First-principles data

formula, symmetry, method, result
Be₁₆Ge₈Si₇CP₃₂, I-4, r2SCANh, unit-cell volume 2139 Å³; number of formula units Z 2
CdZnO₂, R-3m, DFT (PBE), unit cell volume (hexagonal axes) 140.9 Å³; number of formula units Z 3
Ca3Cu12CdSn16O48, Fm-3, HSE06 hybrid DFT, volume of the unit cell 3587 Å³; number of atoms in the cell 320; volume per atom 11.21 Å³
Mg2AgAlSe4, I-42m, r2SCAN meta-GGA, cell volume V 407.4 Å³; number of formula units Z 2; volume per atom 25.46 Å³